Formula; Method; Remark; Result
glassy AsTeSe (atomic ratio As:Te:Se = 24:8:68); r2SCAN with HSE06's shift; "a learned potential made the glass; this method failed a lab check: Tauc gap, between like materials"; calculated Tauc gap 1.312 eV
glassy GeSe (atomic ratio Ge:Se = 43:57); r2SCAN with HSE06's shift; "a learned potential made the glass; this method failed a lab check: Tauc gap, between like materials"; calculated Tauc gap 1.198 eV
glassy Hf–Al–Si–O (18.3 at.% Hf, 11.6 at.% Al, 5.3 at.% Si and 64.7 at.% O); r2SCAN with HSE06's shift; a learned potential made the glass; "calculated Tauc gap 5.747 eV; refractive index at 633 nm 1.896"
glassy Si–Mg–P–O (26.1 at.% Si, 7.1 at.% Mg, 2.1 at.% P and 64.7 at.% O); r2SCAN with HSE06's shift; a learned potential made the glass; "calculated Tauc gap 6.702 eV; refractive index at 633 nm 1.499"
glassy Ga–In–W–O (24 at.% Ga, 6.2 at.% In, 6.2 at.% W and 63.7 at.% O); r2SCAN with HSE06's shift; a learned potential made the glass; "calculated Tauc gap 3.921 eV; refractive index at 633 nm 1.921"
glassy GaGeTeSe (atomic ratio Ga:Ge:Te:Se = 11:31:10:48); r2SCAN with HSE06's shift; "a learned potential made the glass; this method failed a lab check: Tauc gap, between like materials"; calculated Tauc gap 1.134 eV
glassy GeSeS (atomic ratio Ge:Se:S = 16:70:14); r2SCAN with HSE06's shift; "a learned potential made the glass; this method failed a lab check: Tauc gap, between like materials"; calculated Tauc gap 1.858 eV
glassy Hf–Zr–Y–Ti–O (22.1 at.% Hf, 6.5 at.% Zr, 3.7 at.% Y, 1.7 at.% Ti and 66 at.% O); r2SCAN with HSE06's shift; a learned potential made the glass; "calculated Tauc gap 4.835 eV; refractive index at 633 nm 2.109"
amorphous Si29Se71; r2SCAN with HSE06's shift; "a learned potential made the glass; this method failed a lab check: Tauc gap, between like materials"; calculated Tauc gap 2.184 eV
glassy Hf–Ba–O–N (30.5 at.% Hf, 11.3 at.% Ba, 29.7 at.% O and 28.5 at.% N); r2SCAN with HSE06's shift; a learned potential made the glass; "calculated Tauc gap 2.951 eV; refractive index at 633 nm 2.311"
glassy Ti–Si–Ta–O (14.1 at.% Ti, 10.6 at.% Si, 7.4 at.% Ta and 67.9 at.% O); r2SCAN with HSE06's shift; a learned potential made the glass; "calculated Tauc gap 4.539 eV; refractive index at 633 nm 1.953"